Compound & Space group & Method & Result \\
\hline
ScSn3SbTe3 & Pm-3m & r2SCAN+rVV10 & volume of the unit cell 237.2 Å³; number of formula units Z 1; volume per atom 29.65 Å³ \\
PdNi3PtZr & Cc & PET-OMat-S (machine-learned potential) & volume of the unit cell (24 atoms) 333.1 Å³ \\
HfCuF6 & I4/mmm & DFT (r2SCAN) & volume of the unit cell 258.2 Å³; number of atoms in the cell 16 \\
YSc2N3 & Immm & DFT-PBE & volume of the unit cell 151.6 Å³; number of atoms in the cell 12 \\